Calculated properties

Task: estimate the r2SCAN0 result for Ga4InSb5 (Imm2).
Answer: unit-cell volume 588.7 Å³ and number of formula units Z 2

Q: What does r2SCAN+rVV10 give for CuGeInSe4 (I-4)?
A: The unit-cell volume is 351.5 Å³ and the number of atoms in the cell is 14.

Q: What does DFT-PBEsol give for FeO6RuTi2 (R3)?
A: The unit-cell volume (hexagonal axes) is 287.0 Å³ and the number of atoms in the cell is 30.

Task: estimate the MS-PBEl result for Ag3Al2Au3GaY3 (Imm2).
Answer: unit-cell volume 469.7 Å³, number of atoms in the cell 24 and volume per atom 19.57 Å³

Q: What does SevenNet-0 (machine-learned potential) give for ordered CoSe1.25S0.75 (R3)?
A: The unit-cell volume (hexagonal axes, 36 atoms) is 560.6 Å³.

Task: estimate the r2SCAN+U result for Mn3O5 (Cmcm).
Answer: unit-cell volume (Z = 4) 354.9 Å³

Q: What does PET-MAD-S 1.6 (machine-learned potential) give for Cd3S3SeZn (Pm)?
A: The unit-cell volume (8 atoms) is 197.1 Å³.

Q: What does HSE06+D3 give for HgGaSeI (P3m1)?
A: The unit-cell volume (Z = 1) is 120.6 Å³.

Q: What does DFT (r2SCAN) give for wurtz-stannite Ag2GeHgS4?
A: The unit-cell volume (16 atoms) is 370.0 Å³ and the volume per atom is 23.12 Å³.

Task: estimate the DFT (LDA) result for In2O3 (P63/mmc).
Answer: unit-cell volume (10 atoms) 130.2 Å³

Task: estimate the DFT-PBEsol result for F8SiSr2 (C2/m).
Answer: unit-cell volume 309.2 Å³ and number of atoms in the cell 22

Q: What does r2SCAN+rVV10 give for VP2H8Br6 (I4/m)?
A: The unit-cell volume is 594.3 Å³, the number of atoms in the cell is 34 and the volume per atom is 17.48 Å³.

Q: What does DFT (r2SCAN) give for Al2O4Ra (P6322)?
A: The unit-cell volume is 216.3 Å³ and the number of formula units Z is 2.

Q: What does DFT-PBE give for AlBrO (Pmmn)?
A: The unit-cell volume (6 atoms) is 114.5 Å³.

Task: estimate the PET-OMAD-S (machine-learned potential) result for S2Sn (Fd-3m).
Answer: unit-cell volume 1100 Å³, number of atoms in the cell 48 and volume per atom 22.91 Å³

Task: estimate the PET-OMAD-S (machine-learned potential) result for BiLiNb2O6 (P4/mmm).
Answer: unit-cell volume 127.2 Å³ and number of atoms in the cell 10